Simulation summary

Compound  Theory  Remark  Result
LaPd$_{3}$(100) [Pm$\bar{3}$m]/AlF$_{3}$(11$\bar{2}$0) [R$\bar{3}$c] interface  r²SCAN+rVV10  this method failed a lab check: work of separation  work of separation 0.868 J/m²
Nd(0001) [P6$_{3}$/mmc]/RhTe(10$\bar{1}$0) [P6$_{3}$/mmc] interface  r²SCAN+rVV10  -  work of separation 2.85 J/m²; shortest distance across 3.00 Å; contact potential -1.47 eV
P-4m2 Ga2AsP(001) [zincblende (100)] on P-3m1 SrMg2Sb2(0001)  r²SCAN+rVV10  -  work of separation 1.02 J/m²; shortest distance across 2.51 Å; interface dipole 0.95 eV
Fe$_{3}$Si(111) [Fm$\bar{3}$m]/NiSi(001) [Pnma] interface  r²SCAN+rVV10  -  work of separation 4.46 J/m²; shortest distance across 2.28 Å; contact potential -0.762 eV
PtSi(111)/Bi(0001) interface  r²SCAN+rVV10  -  work of separation 1.01 J/m²; contact angle 0 degrees; spacing 1.92 Å
CuAl$_{2}$(110) [I4/mcm]/SiO$_{2}$(01$\bar{1}$1) [P3$_{2}$21] interface  r²SCAN+rVV10  this method failed a lab check: work of separation  work of separation 1.13 J/m²
Rb$_{2}$TeCl$_{6}$(111) [Fm$\bar{3}$m]/Sb$_{2}$TeSe$_{2}$(0001) [R3m] interface  r²SCAN+rVV10  -  work of separation 0.226 J/m²; shortest distance across 3.67 Å
P63/mmc Sr(0001) on Fm-3m TaN(100)  r²SCAN+rVV10  -  work of separation 1.23 J/m²; shortest distance across 2.62 Å; contact potential -0.336 eV